Mg5PdZn2 (space group I4/mcm) by r2SCAN -> hull distance 67 meV/atom, cohesive energy 2.16 eV atom⁻¹, density of states at the Fermi level 0.35 per eV per atom, band value of the electronic specific heat coefficient 6.56 mJ/(mol K²), calculated density 4.00 g cm⁻³
CuLaSi (space group Immm) by r2SCAN -> hull distance 41 meV/atom, cohesive energy 4.79 eV atom⁻¹, density of states at the Fermi level 0.32 per eV per atom, band value of the electronic specific heat coefficient 2.28 mJ/(mol K²), calculated density 5.95 g cm⁻³